DFT results

Task: estimate the r2SCAN result for Ti3Ru4Sn (Pmmm).
Answer: states at Fermi level with spin-orbit coupling 0.13 per eV per atom

Q: What does r2SCAN give for Ba7LaMnNb15O48 (P1) (remark: the magnetic order is undecided)?
A: The largest atomic moment is 2.44 μB and the magnetisation is 0.03 T.

Q: What does PET-MAD-S 1.6 (machine-learned potential) give for Sc4Au4CuAg3 (I4mm)?
A: The volume is 18.1 Å³/atom.

Q: What does PBE0 give for Si on Zr's site next to Si on Zr's site in monoclinic ZrO2 (P21/c) (remark: some electrons of Si_Zr–Si_Zr(-2) may be the host's own; a level of Si_Zr–Si_Zr may be missing)?
A: The transition level above valence band (0/-2) is 5.04 eV.

Task: estimate the r2SCAN result for TaNi2Au (I-4m2).
Answer: log moment slope with log volume 12.3 and hydrostatic bulk modulus 226 GPa

Q: What does PBEsol give for CaInGaTe4 (I-4)?
A: The volume is 32.0 Å³/atom.

Q: What does LDA give for CsClF6 (R-3m) (remark: doubtful)?
A: The hole mass (harmonic mean over directions) is 4.898 m_e.

Task: estimate the r2SCAN + SOC result for YNbFe10 (Pmmm).
Answer: orbital moments (spins along c, Nb) -0.029 μB, orbital moments (spins along b, Y) -0.002 μB and orbital moments (spins along b, Nb) -0.030 μB